DFT-r2SCAN gives Nb₄GeC₂Sb in P6̄m2 a shear modulus of 83.8 GPa, an elastic modulus of 219 GPa, a Poisson's ratio σ of 0.31, a volumetric mass density of 8.09 g/cc, a bulk modulus of 190 GPa and an A^U of 0.94.
r²SCAN with HSE06 band edges predicts that Mg on Ga's site in defect chalcopyrite ZnGa2S4 in I-4 (site 2b at 0 0 0.5) (remark: further charges may be stable) has a no. of unpaired electrons for defect charge 0 of 1 and a no. of unpaired electrons for defect charge -1 of 0.00.
DFT-r2SCAN predicts that V4GaAl3 in C2/m has a largest magnetic moment from the spin density integrated over an atomic sphere of 1.53 μB.
r²SCAN+U gives MgCr2O2(PO4)2 in P1 a C11 of 218 GPa, a C12 of 63.0 GPa, a C13 of 67.4 GPa, a C22 of 206 GPa, a C23 of 77.9 GPa and a C33 of 252 GPa.